{"compound": "monoclinic Cs3V2O2F7", "space_group": "No. 15", "method": "PBE+U", "remark": "another spin order may be lower", "magnetic moment [μB/formula unit]": 2.00}
{"compound": "tetragonal MnRu5Si4", "space_group": "No. 123", "method": "DFT-PBEsol", "remark": "not the ground state", "net moment per formula unit [μB]": 3.52}